Calculated properties

Ba3 Mo1 O6 (space group P21/c, no. 14), n-type conduction
functional: r²SCAN + SOC
Seebeck coefficient at 600 K (doping 1e+18 per cm³): -669 μV/K
Seebeck coefficient at 600 K (doping 1e+19 per cm³): -472 μV/K
Seebeck coefficient at 600 K (doping 1e+20 per cm³): -280 μV/K
Seebeck coefficient at 600 K (doping 1e+21 per cm³): -111 μV/K

Rb2As3 (space group Fmmm), holes
functional: HSE06 + SOC
Seebeck coefficient at 600 K (doping 1e+18 per cm³): 531 μV/K
Seebeck coefficient at 600 K (doping 1e+19 per cm³): 335 μV/K
Seebeck coefficient at 600 K (doping 1e+20 per cm³): 157 μV/K
Seebeck coefficient at 600 K (doping 1e+21 per cm³): 48 μV/K

AgVF6 (space group C2/m), electrons
functional: r²SCAN + SOC
remark: The undoped crystal's own electrons and holes change the coefficient by 10 μV/K or more up to 10¹⁸ per cm³ at 600 K and up to 10²⁰ at 900 K, and the second set's often at heavier doping and lower temperature too. Those values, of which some even have their sign reversed, hang on the gap, and on giving electrons and holes the same relaxation time. r2SCAN usually makes a gap too narrow. HSE06 gives these bands a gap of 2.10 eV; The electrons are so heavy that they may hop rather than move in bands, which the calculation assumes
Seebeck coefficient at 600 K (doping 1e+18 per cm³): -768 μV/K
Seebeck coefficient at 600 K (doping 1e+19 per cm³): -664 μV/K
Seebeck coefficient at 600 K (doping 1e+20 per cm³): -467 μV/K
Seebeck coefficient at 600 K (doping 1e+21 per cm³): -270 μV/K

Cs2 S4 Zn3 (space group Ibam, no. 72), n-type conduction
functional: HSE06 + SOC
Seebeck coefficient at 600 K (doping 1e+18 per cm³): -476 μV/K
Seebeck coefficient at 600 K (doping 1e+19 per cm³): -288 μV/K
Seebeck coefficient at 600 K (doping 1e+20 per cm³): -140 μV/K

Ba2InNbO6 (space group Fm-3m), holes
functional: r²SCAN + SOC
Seebeck coefficient at 600 K (doping 1e+18 per cm³): 823 μV/K
Seebeck coefficient at 600 K (doping 1e+19 per cm³): 625 μV/K
Seebeck coefficient at 600 K (doping 1e+20 per cm³): 427 μV/K
Seebeck coefficient at 600 K (doping 1e+21 per cm³): 231 μV/K

SrBi6V4O20 (space group P-1), electrons
functional: HSE06 + SOC
remark: The electrons are so heavy that they may hop rather than move in bands, which the calculation assumes
Seebeck coefficient at 600 K (doping 1e+18 per cm³): -745 μV/K
Seebeck coefficient at 600 K (doping 1e+19 per cm³): -546 μV/K
Seebeck coefficient at 600 K (doping 1e+20 per cm³): -347 μV/K
Seebeck coefficient at 600 K (doping 1e+21 per cm³): -144 μV/K

pyrite-type MgSe2 (space group Pa-3, no. 205), holes
functional: r²SCAN + SOC
Seebeck coefficient at 600 K (doping 1e+18 per cm³): 708 μV/K
Seebeck coefficient at 600 K (doping 1e+19 per cm³): 510 μV/K
Seebeck coefficient at 600 K (doping 1e+20 per cm³): 313 μV/K
Seebeck coefficient at 600 K (doping 1e+21 per cm³): 124 μV/K

LaCoAl4 (space group Pmma), electrons
functional: r²SCAN + SOC
remark: The undoped crystal's own electrons and holes change the coefficient by 10 μV/K or more up to 10²¹ per cm³ at 300 K, up to 10²¹ at 600 K and up to 10²¹ at 900 K, and the second set's often at heavier doping and lower temperature too. Those values hang on the overlap, and on giving electrons and holes the same relaxation time. HSE06 gives these bands no gap
Seebeck coefficient at 600 K (doping 1e+18 per cm³): -9 μV/K
Seebeck coefficient at 600 K (doping 1e+19 per cm³): -10 μV/K
Seebeck coefficient at 600 K (doping 1e+20 per cm³): -13 μV/K
Seebeck coefficient at 600 K (doping 1e+21 per cm³): -38 μV/K

Cu2 Mg1 S1 Si1 Te3 (space group Cm, no. 8), n-type conduction
functional: r²SCAN + SOC
Seebeck coefficient at 600 K (doping 1e+18 per cm³): -528 μV/K
Seebeck coefficient at 600 K (doping 1e+19 per cm³): -334 μV/K
Seebeck coefficient at 600 K (doping 1e+20 per cm³): -169 μV/K
Seebeck coefficient at 600 K (doping 1e+21 per cm³): -90 μV/K

Cs2P3 (space group Fmmm), holes
functional: r²SCAN + SOC
remark: The undoped crystal's own electrons and holes change the coefficient by 10 μV/K or more up to 10¹⁸ per cm³ at 900 K, and the second set's often at heavier doping and lower temperature too. Those values hang on the gap, and on giving electrons and holes the same relaxation time. r2SCAN usually makes a gap too narrow. HSE06 gives these bands a gap of 1.37 eV
Seebeck coefficient at 600 K (doping 1e+18 per cm³): 598 μV/K
Seebeck coefficient at 600 K (doping 1e+19 per cm³): 401 μV/K
Seebeck coefficient at 600 K (doping 1e+20 per cm³): 215 μV/K
Seebeck coefficient at 600 K (doping 1e+21 per cm³): 87 μV/K

BaSr2Hf2O7 (space group I4/mmm), electrons
functional: HSE06 + SOC
Seebeck coefficient at 600 K (doping 1e+18 per cm³): -542 μV/K
Seebeck coefficient at 600 K (doping 1e+19 per cm³): -345 μV/K
Seebeck coefficient at 600 K (doping 1e+20 per cm³): -154 μV/K
Seebeck coefficient at 600 K (doping 1e+21 per cm³): -43 μV/K

MgPdF6 (space group R-3), holes
functional: r²SCAN + SOC
remark: The holes are so heavy that they may hop rather than move in bands, which the calculation assumes
Seebeck coefficient at 600 K (doping 1e+18 per cm³): 842 μV/K
Seebeck coefficient at 600 K (doping 1e+19 per cm³): 643 μV/K
Seebeck coefficient at 600 K (doping 1e+20 per cm³): 445 μV/K
Seebeck coefficient at 600 K (doping 1e+21 per cm³): 247 μV/K

calcium borohydride borate (space group Cmc21, no. 36), holes
functional: HSE06 + SOC
Seebeck coefficient at 600 K (doping 1e+18 per cm³): 715 μV/K
Seebeck coefficient at 600 K (doping 1e+19 per cm³): 516 μV/K
Seebeck coefficient at 600 K (doping 1e+20 per cm³): 319 μV/K
Seebeck coefficient at 600 K (doping 1e+21 per cm³): 128 μV/K

YWN3 (space group R3c), electrons
functional: r²SCAN + SOC
Seebeck coefficient at 600 K (doping 1e+18 per cm³): -683 μV/K
Seebeck coefficient at 600 K (doping 1e+19 per cm³): -485 μV/K
Seebeck coefficient at 600 K (doping 1e+20 per cm³): -288 μV/K
Seebeck coefficient at 600 K (doping 1e+21 per cm³): -105 μV/K

O7 Sn1 Ti3 (space group P21/m, no. 11), n-type conduction
functional: r²SCAN + SOC
Seebeck coefficient at 600 K (doping 1e+18 per cm³): -767 μV/K
Seebeck coefficient at 600 K (doping 1e+19 per cm³): -569 μV/K
Seebeck coefficient at 600 K (doping 1e+20 per cm³): -371 μV/K
Seebeck coefficient at 600 K (doping 1e+21 per cm³): -179 μV/K